compound & symmetry & method & result \\
\hline
FeTl$_2$GeTe$_4$ & I$\bar{4}$2m, tetragonal & PBEsol & cell volume (16 atoms) 467.9 Å³ \\
NiAgZr$_2$ & P4/mmm, tetragonal & WC & cell volume 69.87 Å³; number of atoms in the cell 4; volume per atom 17.47 Å³ \\
Mg3Sc3Au2 & P-62m & r2SCAN+rVV10 & cell volume 170.4 Å³; number of formula units Z 1; volume per atom 21.29 Å³ \\
Cd$_2$Hg$_2$S$_3$Te & Cm, monoclinic & PBEsol & unit cell volume 436.6 Å³; number of formula units Z 2; volume per atom 27.29 Å³ \\
IrCu$_2$O$_6$ & Pnnm, orthorhombic & r2SCAN & volume of the conventional unit cell (Z = 2) 187.6 Å³; volume per atom 10.42 Å³ \\
La$_5$CaSb$_6$ & C2/m, monoclinic & r2SCAN+rVV10 & unit cell volume (24 atoms) 828.5 Å³ \\
CrB-type SrSi & Cmcm & r2SCAN & conventional cell volume (Z = 4) 221.5 Å³ \\
BiBa$_6$Na$_2$SbO$_{12}$ & R$\bar{3}$, rhombohedral & LDA & unit cell volume (hexagonal axes) 1081 Å³; number of formula units Z 3 \\